crystal & space group & method & Bader volume averaged over Ni sites [Å^3] & Bader volume averaged over Ga sites [Å^3] & Bader volume averaged over Ge sites [Å^3] \\
\hline
GaNi6Ge & P4/mmm & r2SCAN & 10.9 & 10.9 & 12.3 \\